Calculated properties

| compound | space group | method | result |
|---|---|---|---|
| Y2Pd12As7 | P-3 | r²SCAN | unit cell volume (21 atoms) 354.1 Å³; volume per atom 16.86 Å³ |
| BiY3Se6 | Pm | r2SCAN+D3(BJ) | unit cell volume (10 atoms) 285.1 Å³ |
| rock-salt niobium(IV) carbide | - | r²SCAN | unit cell volume 90.08 Å³; number of formula units Z 4 |
| Mg2MnTi3S8 | R-3m | r²SCAN | unit cell volume (hexagonal axes, Z = 3) 835.0 Å³; volume per atom 19.88 Å³ |
| Na4BaBi2 | R-3m | r2SCAN+rVV10 | unit cell volume (hexagonal axes, 21 atoms) 684.0 Å³ |
| Ti2GeO6 | Pbcn | r²SCAN | unit cell volume (Z = 4) 354.6 Å³ |
| LaCuS2 | R-3m | GGA-PBEsol | unit cell volume (hexagonal axes) 344.3 Å³; number of atoms in the cell 12 |
| TcRuSi2 | Fm-3m | GGA-PBE | unit cell volume (16 atoms) 205.3 Å³; volume per atom 12.83 Å³ |
| Ta3W2Si3B | P6_3/mcm | r²SCAN | unit cell volume 252.4 Å³; number of atoms in the cell 18 |
| Zr2SiAsTe2 | P-4m2 | r2SCAN+rVV10 | unit cell volume (6 atoms) 139.7 Å³ |
| NbWMo2S8 | Pmm2 | GFN1-xTB (tight binding) | unit cell volume (12 atoms) 205.8 Å³ |
| SrFe2TiO6 | R3 | GGA-PBEsol | unit cell volume (hexagonal axes, Z = 3) 330.9 Å³ |